DFT results

Within r2SCAN+rVV10, Y6OsI10 (P-1, triclinic) is found to have a unit cell volume of 627.3 Å³, a number of formula units Z of 1 and a volume per atom of 36.90 Å³.
Rb2AgSbCl6 (P21/c, monoclinic) was studied in r2SCAN+rVV10, where its cell volume (20 atoms) equals 572.0 Å³ and its volume per atom equals 28.60 Å³.
V-phase Sc2AlSi2 was studied in SG4, where its unit cell volume (10 atoms) equals 170.1 Å³.
Within rVV10, WCl6 (R-3) is found to have a unit cell volume (hexagonal axes) of 527.1 Å³ and a number of atoms in the cell of 21.
Ag2HgGeSe3Te (Cm) was studied in LDA, where its conventional cell volume equals 429.6 Å³ and its number of atoms in the cell equals 16.
Ga3Al5Sb8 (Cm) was studied in PBE, where its unit cell volume (32 atoms) equals 965.2 Å³ and its volume per atom equals 30.16 Å³.
Within PBEsol, TiCu4Al3 (I4/mmm, tetragonal) is found to have a unit cell volume (Z = 2) of 210.3 Å³.
Within PBE+U, LuAgNi6O8 (R-3, rhombohedral) is found to have a volume of the conventional unit cell (hexagonal axes, 48 atoms) of 544.8 Å³.
CsMnSnO4 (Pna21, orthorhombic) was studied in PBE+U, where its conventional cell volume equals 581.8 Å³, its number of formula units Z equals 4 and its volume per atom equals 20.78 Å³.
Within r2SCAN, Pa3P4 (I-43d, cubic) is found to have a unit cell volume (28 atoms) of 570.1 Å³.
Within r2SCAN, Sr2Sb2O7 (strontium pyroantimonate) (Cmcm, orthorhombic) is found to have a cell volume V (44 atoms) of 617.8 Å³.
B10N8AsP (C222, orthorhombic) was studied in r2SCAN, where its volume of the conventional unit cell (40 atoms) equals 282.2 Å³.
Within PBEsol, alpha-nickel sulphide is found to have a cell volume V of 51.00 Å³, a number of atoms in the cell of 4 and a volume per atom of 12.75 Å³.
KAg2RhF6 (R-3, rhombohedral) was studied in PET-MAD-S 1.6+D3(BJ) (machine-learned potential), where its unit cell volume (hexagonal axes) equals 456.8 Å³, its number of atoms in the cell equals 30 and its volume per atom equals 15.23 Å³.
Within r2SCAN, Co5Ir (P-62m) is found to have a conventional cell volume (Z = 1) of 68.40 Å³.
Within PET-OMat-S (machine-learned potential), RuRh2PtAl4 (P4mm) is found to have a cell volume V of 110.3 Å³ and a number of atoms in the cell of 8.
Within r2SCAN, Hg2MnZnS2Se2 (Cm) (remark: not the ground state) is found to have a unit cell volume of 397.5 Å³ and a number of atoms in the cell of 16.
Within PBEsol, La2MnO4 (Fmmm, orthorhombic) (remark: doubtful: it relaxed to a cell whose proportions differ from the given one's by over 8%) is found to have a cell volume (28 atoms) of 370.0 Å³.
Within SevenNet-0+D3(BJ) (machine-learned potential), Sb2SSeI2 (Pmn21, orthorhombic) is found to have a unit cell volume of 361.0 Å³ and a number of formula units Z of 2.
ScIn3S6 (R-3) was studied in PET-MAD-S 1.6 (machine-learned potential), where its conventional cell volume (hexagonal axes, 60 atoms) equals 1319 Å³.
Ag3AuIn8 (P422, tetragonal) was studied in PBEsol, where its unit cell volume equals 261.2 Å³ and its number of formula units Z equals 1.
A15 Nb3Os (Pm-3n, cubic) was studied in r2SCAN, where its conventional cell volume (8 atoms) equals 136.3 Å³.
Within r2SCAN, Ir3PdSn4 (P2/m, monoclinic) is found to have a conventional cell volume of 156.9 Å³ and a number of atoms in the cell of 8.
Within SOGGA11, Cu4Co4Pt2MnNi (I4/mmm, tetragonal) is found to have a unit cell volume (Z = 2) of 312.2 Å³ and a volume per atom of 13.01 Å³.
AcRuIrGe2 (I-4m2) was studied in r2SCAN, where its unit-cell volume (10 atoms) equals 197.7 Å³.
Within r2SCAN, BaAs8 (P-1, triclinic) is found to have a volume of the unit cell (Z = 2) of 484.7 Å³.
Within SevenNet-l3i5 (machine-learned potential), PNO (P32, trigonal) is found to have a unit cell volume of 104.2 Å³ and a number of atoms in the cell of 9.
Within HSE06, BaSrAl4O8 (P-31m, trigonal) is found to have a cell volume of 190.6 Å³ and a number of atoms in the cell of 14.
Pb2Cd3S4Se (R3m, rhombohedral) was studied in PBEsol, where its volume of the conventional unit cell (hexagonal axes) equals 866.2 Å³, its number of formula units Z equals 3 and its volume per atom equals 28.87 Å³.
Within LAK, Pd2ZrGa (Fm-3m, cubic) is found to have a unit cell volume of 277.4 Å³ and a number of atoms in the cell of 16.
Hf2TiSnC4 (P3m1, trigonal) was studied in PET-MAD-S 1.6 (machine-learned potential), where its unit cell volume equals 120.8 Å³ and its number of atoms in the cell equals 8.
Within r2SCAN, YPt2P2 (P4/nmm, tetragonal) is found to have a unit cell volume (10 atoms) of 171.1 Å³.